{"formula": "Sr2ZnAs2 (strontium zinc arsenide)", "sg": "Cmc21, #36", "xc": "r2SCAN and r2SCAN+rVV10", "remark": "signs depend on the cell's orientation", "Pockels coefficient r42 [pm/V]": -0.88, "Pockels coefficient r13 [pm/V]": 0.84, "Pockels coefficient r51 [pm/V]": 0.58, "Pockels coefficient r33 [pm/V]": 0.44, "Pockels coefficient r23 [pm/V]": 0.35}
{"formula": "Y11Nb3O24 (yttrium niobium oxide)", "sg": "P1, #1", "xc": "r²SCAN", "remark": "signs depend on the cell's orientation", "Pockels coefficient r31 [pm/V]": -1.19, "Pockels coefficient r42 [pm/V]": -0.93, "Pockels coefficient r12 [pm/V]": 0.74, "Pockels coefficient r63 [pm/V]": -0.68, "Pockels coefficient r52 [pm/V]": -0.67, "Pockels coefficient r13 [pm/V]": 0.63}
{"formula": "TbTlP2Se6", "sg": "P21, #4", "xc": "r2SCAN and r2SCAN+rVV10", "remark": "signs depend on the cell's orientation", "Pockels coefficient r41 [pm/V]": 0.23, "Pockels coefficient r52 [pm/V]": 0.13}
{"formula": "AlMg2SbO6", "sg": "R3, #146", "xc": "r²SCAN", "remark": "signs depend on the cell's orientation", "Pockels coefficient r13 [pm/V]": -1.20, "Pockels coefficient r33 [pm/V]": 0.37, "Pockels coefficient r22 [pm/V]": -0.30, "Pockels coefficient r11 [pm/V]": -0.26, "Pockels coefficient r41 [pm/V]": 0.09, "Pockels coefficient r51 [pm/V]": 0.04}
{"formula": "Cd2Ge2AsP3", "sg": "C2, #5", "xc": "r²SCAN", "remark": "signs depend on the cell's orientation", "Pockels coefficient r61 [pm/V]": 3.41, "Pockels coefficient r43 [pm/V]": -3.39, "Pockels coefficient r12 [pm/V]": 3.38, "Pockels coefficient r32 [pm/V]": -3.37, "Pockels coefficient r41 [pm/V]": -2.84, "Pockels coefficient r52 [pm/V]": -2.63}
{"formula": "ZnCdSi2As4", "sg": "I-4, #82", "xc": "r²SCAN", "remark": "signs depend on the cell's orientation", "Pockels coefficient r63 [pm/V]": -3.31, "Pockels coefficient r41 [pm/V]": -3.11, "Pockels coefficient r51 [pm/V]": 0.11, "Pockels coefficient r13 [pm/V]": 0.10}
{"formula": "TiZnAs2O6", "sg": "Cm, #8", "xc": "r²SCAN", "remark": "signs depend on the cell's orientation", "Pockels coefficient r33 [pm/V]": -7.62, "Pockels coefficient r11 [pm/V]": 4.17, "Pockels coefficient r62 [pm/V]": -2.17, "Pockels coefficient r21 [pm/V]": -1.01, "Pockels coefficient r51 [pm/V]": -0.98, "Pockels coefficient r13 [pm/V]": 0.29}
{"formula": "Be2Si2AsP3", "sg": "C2, #5", "xc": "r²SCAN", "remark": "signs depend on the cell's orientation", "Pockels coefficient r32 [pm/V]": -0.54, "Pockels coefficient r22 [pm/V]": -0.06}